DFT results

We ran PBEsol on Sc3In2Al2N7 (R3m) and found that its unit cell volume (hexagonal axes) is 451.0 Å³, its number of formula units Z is 3 and its volume per atom is 10.74 Å³.
When InGa3Al2Sb6 (C222) is calculated with Hartree-Fock, the volume of the conventional unit cell is 749.3 Å³ and the number of formula units Z is 2.
We ran r2SCAN on LiSrLaTeO6 (Pc) and found that its unit cell volume (Z = 2) is 252.0 Å³.
We ran PBE on GeVCSn (Pmm2) and found that its unit cell volume (Z = 1) is 76.42 Å³ and its volume per atom is 19.10 Å³.
We ran r2SCAN on CuZnSb (F-43m) and found that its cell volume V (Z = 4) is 221.9 Å³ and its volume per atom is 18.49 Å³.
We ran r2SCAN+rVV10 on SbP4O12 (P-1) and found that its unit cell volume is 446.8 Å³ and its number of formula units Z is 2.
We ran MACE-MPA-0 (machine-learned potential) on Li2NbO3 (Immm) and found that its cell volume is 113.7 Å³, its number of formula units Z is 2 and its volume per atom is 9.479 Å³.
We ran PBE on SrMgCuAs2 (P3m1) and found that its unit-cell volume is 116.7 Å³, its number of atoms in the cell is 5 and its volume per atom is 23.33 Å³.
When ordered Cs2AuSb0.5P0.5 (Amm2) is calculated with PET-OMat-S (machine-learned potential), the volume of the unit cell (16 atoms) is 650.9 Å³.
We ran LDA on CaMg2C3N6 (C2/m) and found that its cell volume (24 atoms) is 273.7 Å³.
When Sr2Cu3O2(BO3)2 (C2/m) is calculated with PBE, the conventional cell volume is 430.8 Å³ and the number of formula units Z is 2.
We ran rigid-ion Morse (force field) on SnGeO4 (P2_1/c) and found that its volume of the unit cell is 127.4 Å³, its number of formula units Z is 2 and its volume per atom is 10.62 Å³.
We ran LDA on rock-salt silver chloride (Fm-3m) and found that its unit cell volume (8 atoms) is 153.4 Å³.
When BeZn3Se3S (R3m) is calculated with r2SCAN, the unit-cell volume (hexagonal axes, Z = 3) is 490.9 Å³.
We ran r2SCAN on Cs2NaZnF6 (Fm-3m) and found that its unit-cell volume is 658.5 Å³, its number of atoms in the cell is 40 and its volume per atom is 16.46 Å³.
When fluorite-type magnesium fluoride (Fm-3m) is calculated with PBEsol, the volume of the unit cell is 119.4 Å³ and the number of atoms in the cell is 12.
We ran r2SCAN on Hf3SnO8 (C222) and found that its unit cell volume (24 atoms) is 331.7 Å³.
We ran r2SCAN on A15 niobium-germanium and found that its cell volume V is 136.4 Å³, its number of formula units Z is 2 and its volume per atom is 17.05 Å³.
We ran SevenNet-l3i5 (machine-learned potential) on AcLaTl2Te3Se (Pm) and found that its cell volume (Z = 1) is 312.3 Å³.
We ran PET-OMAD-S (machine-learned potential) on TiSiC2 (P6_3mc) and found that its cell volume (16 atoms) is 186.3 Å³ and its volume per atom is 11.64 Å³.
We ran r2SCAN on Heusler Ni2CuSn and found that its volume of the unit cell is 207.0 Å³ and its number of atoms in the cell is 16.
When TiMoSe2Te2 (P-6m2) is calculated with r2SCAN+rVV10, the unit cell volume is 143.6 Å³ and the number of atoms in the cell is 6.
When Ba2Cu3O4Cl2 (I4/mmm) is calculated with r2SCAN+rVV10, the volume of the conventional unit cell is 415.8 Å³, the number of atoms in the cell is 22 and the volume per atom is 18.90 Å³.
When InCrCl4 (C2/c) is calculated with r2SCAN+U+rVV10, the conventional cell volume is 627.1 Å³, the number of atoms in the cell is 24 and the volume per atom is 26.13 Å³.
When Ca6S5 (C2/m) is calculated with PBEsol, the unit cell volume is 533.2 Å³ and the number of atoms in the cell is 22.
We ran r2SCAN on Na7LiO4 (P4_2/mmc) and found that its cell volume is 315.8 Å³ and its number of formula units Z is 2.
When In5GaP5As (P3m1) is calculated with GFN1-xTB (tight binding), the volume of the conventional unit cell (Z = 1) is 311.3 Å³.
We ran SevenNet-l3i5 (machine-learned potential) on VF3 (vanadium(III) fluoride) (R-3c) and found that its conventional cell volume (hexagonal axes, Z = 6) is 332.0 Å³ and its volume per atom is 13.83 Å³.
When MnScN2 (P21/c) is calculated with r2SCAN, the cell volume V is 337.3 Å³ and the number of atoms in the cell is 32.
We ran GFN1-xTB (tight binding) on Ga4Al3P7 (R3m) and found that its volume of the conventional unit cell (hexagonal axes, 42 atoms) is 923.8 Å³.
When TlNi2S2 (I4/mmm) is calculated with r2SCAN, the volume of the unit cell is 183.4 Å³ and the number of atoms in the cell is 10.
We ran PBEsol+D3(BJ) on Bi2Se2Te (Immm) and found that its unit-cell volume is 300.1 Å³ and its number of atoms in the cell is 10.